Computed values

According to BEEF-vdW, a neutral Co-site vacancy (VCo) (next to 4 B, 4 Co, 4 Fe and 3 Ni) in Fe$_{4}$Co$_{3}$NiB$_{4}$ in Amm2 (36-atom supercell, referenced to the pure elements) (remark: doubtful: it includes the strain energy of another functional's geometry) has a formation energy of 1.74 eV.